Computed values

At the HSE12s level, LaFe2Al in R-3m (remark: doubtful: the cell isn't fully relaxed; another spin order may be lower) shows a total spin moment per formula unit of 5.86 μB.

According to r2SCAN meta-GGA, LaCoZn3 in P2_1/m, No. 11 has a net moment of 1.57 μB/formula unit.